According to r2SCAN+rVV10, monoclinic InAlS$_2$ (C2/m, #12) has a nearest neighbours (Al–S) of 2.25 Å and a nearest neighbours (In–S) of 2.88 Å.
According to r2SCAN+rVV10, EuBiSb (Cmcm) has a nearest neighbours (Sb–Sb) of 3.02 Å, a nearest neighbours (Bi–Bi) of 3.24 Å and a nearest neighbours (Eu–Sb) of 3.31 Å.
According to r2SCAN+rVV10, rhombohedral CsTl$_2$ScI$_6$ (R3, #146) has a nearest neighbours (Sc–I) of 2.89 Å, a nearest neighbours (Tl–I) of 3.38 Å and a nearest neighbours (Cs–I) of 3.70 Å.
At the DFT (r2SCAN) level, tetragonal HfCrAl$_6$ (P4/mmm, #123) shows a nearest neighbours (Al–Al) of 2.75 Å, a nearest neighbours (Cr–Al) of 2.75 Å and a nearest neighbours (Hf–Al) of 2.82 Å.
At the DFT (r2SCAN) level, orthorhombic BaSr$_7$Ca$_5$ (Imm2, #44) shows a nearest neighbours (Ca–Ca) of 3.81 Å, a nearest neighbours (Sr–Ca) of 3.95 Å, a nearest neighbours (Sr–Sr) of 4.03 Å and a nearest neighbours (Ba–Sr) of 4.69 Å.
According to DFT (r2SCAN), tetragonal Zr$_4$PdZn$_3$ (P4/mmm, #123) has a nearest neighbours (Zr–Zn) of 2.87 Å and a nearest neighbours (Zr–Pd) of 2.89 Å.
At the r2SCAN+rVV10 level, Na2BiGaBr6 (R3) shows a nearest neighbours (Bi–Br) of 2.87 Å, a nearest neighbours (Na–Br) of 2.91 Å and a nearest neighbours (Ga–Br) of 3.01 Å.
According to DFT (r2SCAN), orthorhombic Sr$_2$CaCu (Cmcm, #63) has a nearest neighbours (Ca–Cu) of 2.96 Å and a nearest neighbours (Sr–Cu) of 3.24 Å.
According to DFT (r2SCAN), monoclinic BaGaN (C2/m, #12) has a nearest neighbours (N–N) of 1.24 Å, a nearest neighbours (Ga–Ga) of 2.52 Å and a nearest neighbours (Ba–N) of 2.67 Å.
According to r2SCAN+rVV10, monoclinic TlAgHfSe$_3$ (P2$_1$/m, #11) has a nearest neighbours (Ag–Se) of 2.59 Å, a nearest neighbours (Hf–Se) of 2.63 Å and a nearest neighbours (Tl–Se) of 3.28 Å.
At the r2SCAN+U level, cubic Ba$_2$GdNpO$_6$ (Fm$\bar{3}$m, #225) shows a nearest neighbours (Np–O) of 2.13 Å, a nearest neighbours (Gd–O) of 2.26 Å and a nearest neighbours (Ba–O) of 3.11 Å.
At the DFT (r2SCAN) level, LaCu2In (Pmma) shows a nearest neighbours (Cu–Cu) of 2.60 Å, a nearest neighbours (Cu–In) of 2.73 Å and a nearest neighbours (La–Cu) of 2.88 Å.
According to DFT (r2SCAN), monoclinic V$_5$W$_5$Cr$_2$ (C2/m, #12) has a nearest neighbours (V–W) of 2.58 Å, a nearest neighbours (V–Cr) of 2.59 Å, a nearest neighbours (W–W) of 2.61 Å and a nearest neighbours (W–Cr) of 2.62 Å.
At the r2SCAN+rVV10 level, triclinic C$_{21}$H$_{16}$O$_2$S (P1, #1) shows a nearest neighbours (C–H) of 1.08 Å, a nearest neighbours (C–O) of 1.21 Å, a nearest neighbours (C–C) of 1.38 Å and a nearest neighbours (C–S) of 1.77 Å.
At the DFT (r2SCAN) level, tetragonal Sr$_2$MgPt$_4$Ge$_3$ (P$\bar{4}$m2, #115) shows a nearest neighbours (Pt–Ge) of 2.50 Å, a nearest neighbours (Mg–Pt) of 2.61 Å and a nearest neighbours (Sr–Pt) of 3.33 Å.
At the DFT (r2SCAN) level, Hf2TiNiCu2Al3 (Amm2) shows a nearest neighbours (Cu–Al) of 2.44 Å, a nearest neighbours (Ni–Al) of 2.48 Å, a nearest neighbours (Ti–Ni) of 2.57 Å and a nearest neighbours (Hf–Ni) of 2.67 Å.
At the DFT (r2SCAN) level, orthorhombic TmPdZn (Pnma, #62) shows a nearest neighbours (Pd–Zn) of 2.65 Å and a nearest neighbours (Tm–Pd) of 2.84 Å.
At the r2SCAN+rVV10 level, monoclinic Na$_3$MnTi$_2$Te$_6$ (C2/m, #12) shows a nearest neighbours (Ti–Te) of 2.75 Å, a nearest neighbours (Mn–Te) of 2.84 Å and a nearest neighbours (Na–Te) of 3.08 Å.
At the DFT (r2SCAN) level, tetragonal CaMn$_2$C$_2$ (I4/mmm, #139) shows a nearest neighbours (Mn–C) of 1.98 Å and a nearest neighbours (Ca–C) of 2.94 Å.
At the DFT (r2SCAN) level, AgTaO3 (R3c) shows a nearest neighbours (Ta–O) of 1.97 Å and a nearest neighbours (Ag–O) of 2.44 Å.
According to r2SCAN+U+rVV10, CdCl2-type CoCl$_2$ has a nearest neighbours (Co–Cl) of 2.45 Å.
According to r2SCAN+rVV10, C22H20Ag2F6N4O6S2 (P-1) has a nearest neighbours (C–H) of 1.08 Å, a nearest neighbours (C–N) of 1.16 Å, a nearest neighbours (C–F) of 1.33 Å, a nearest neighbours (C–C) of 1.38 Å, a nearest neighbours (O–S) of 1.44 Å and a nearest neighbours (Ag–N) of 2.19 Å.
At the r2SCAN+rVV10 level, orthorhombic Rb$_4$Cu$_2$BiSb (Amm2, #38) shows a nearest neighbours (Cu–Sb) of 2.48 Å, a nearest neighbours (Cu–Bi) of 2.58 Å, a nearest neighbours (Rb–Cu) of 3.58 Å and a nearest neighbours (Rb–Rb) of 3.59 Å.
According to DFT (r2SCAN), tetragonal FeCo$_2$Pt$_9$ (P4/mmm, #123) has a nearest neighbours (Co–Pt) of 2.73 Å, a nearest neighbours (Fe–Pt) of 2.74 Å and a nearest neighbours (Pt–Pt) of 2.74 Å.
According to DFT (r2SCAN), CaMnPd6 (P4/mmm) has a nearest neighbours (Mn–Pd) of 2.74 Å, a nearest neighbours (Pd–Pd) of 2.74 Å and a nearest neighbours (Ca–Pd) of 2.83 Å.
According to DFT (r2SCAN), monoclinic Rb$_6$Pd$_2$O$_5$ (Cm, #8) has a nearest neighbours (Pd–O) of 1.96 Å and a nearest neighbours (Rb–O) of 2.70 Å.
According to DFT (r2SCAN), tetragonal Cu$_4$Au$_3$ (I4/mmm, #139) has a nearest neighbours (Cu–Cu) of 2.49 Å and a nearest neighbours (Cu–Au) of 2.65 Å.
According to r2SCAN+rVV10, monoclinic Tl$_2$TbHoS$_4$ (P2/m, #10) has a nearest neighbours (Ho–S) of 2.73 Å, a nearest neighbours (Tb–S) of 2.75 Å and a nearest neighbours (Tl–S) of 3.20 Å.
According to DFT (r2SCAN), Ba2PbB6O12 (R-3c) has a nearest neighbours (B–O) of 1.32 Å, a nearest neighbours (Pb–O) of 2.55 Å and a nearest neighbours (Ba–O) of 2.77 Å.
At the DFT (r2SCAN) level, orthorhombic Ba$_3$Pd$_2$Sn$_3$ (Cmcm, #63) shows a nearest neighbours (Pd–Sn) of 2.73 Å, a nearest neighbours (Ba–Pd) of 3.39 Å and a nearest neighbours (Ba–Sn) of 3.41 Å.
According to r2SCAN+rVV10, monoclinic RbNaLaBr$_5$ (C2/c, #15) has a nearest neighbours (Na–Br) of 2.76 Å, a nearest neighbours (La–Br) of 2.91 Å and a nearest neighbours (Rb–Br) of 3.35 Å.
At the DFT (r2SCAN) level, monoclinic Sc$_2$Cr$_4$Ga$_3$C$_3$ (C2/c, #15) shows a nearest neighbours (Cr–C) of 1.97 Å, a nearest neighbours (Sc–C) of 2.27 Å and a nearest neighbours (Ga–Ga) of 2.62 Å.